{"formula": "Mg3MoN4", "sg": "Pmn21", "case": "holes", "xc": "HSE06 + SOC", "thermoelectric power (TEP) at 600 K with doping of 1e+18 per cubic centimetre [uV/K]": 793, "thermoelectric power (TEP) at 600 K with doping of 1e+19 per cubic centimetre [uV/K]": 594, "thermoelectric power (TEP) at 600 K with doping of 1e+20 per cubic centimetre [uV/K]": 397, "thermoelectric power (TEP) at 600 K with doping of 1e+21 per cubic centimetre [uV/K]": 210}
{"formula": "film of V3Si on diamond(001)", "xc": "DFT-r2SCAN", "interfacial energy σ [J m-2]": 3.70}